First-principles data

Compound	Symmetry	Case	Functional	Maximum PF/τ at 300 K [×10¹⁰ W/(m K² s)]	Maximum PF/τ at 600 K [×10¹⁰ W/(m K² s)]	Maximum PF/τ at 900 K [×10¹⁰ W/(m K² s)]
InB3O6	C2	negative charge carriers (e⁻)	HSE06 + SOC	3.2	8.8	16